Simulation summary

Fe2Co5 [#12] / MACE-MPA-0 (machine-learned potential) / volume of the unit cell (Z = 2): 158.7 Å³
HfTa2Sn [#11] / DFT (r2SCAN) / volume of the unit cell (Z = 2): 161.2 Å³
nickel monogermanide [#198] / WC / volume of the unit cell (8 atoms): 102.7 Å³
BaFe2Al9 [#191] / DFT (r2SCAN) / volume of the unit cell (12 atoms): 217.1 Å³
Mg2BN2Cl [#15] / SCAN+rVV10 / volume of the unit cell (Z = 4): 351.4 Å³
Y3TiN4 [Cmmm] / WC / volume of the unit cell (16 atoms): 206.6 Å³
AlNbO2Se2 [#65] / DFT (PBEsol) / volume of the unit cell (12 atoms): 182.9 Å³
Ba4Sn2SeS7 [P1] / PET-OMat-S (machine-learned potential) / volume of the unit cell: 445.6 Å³ / number of formula units Z: 1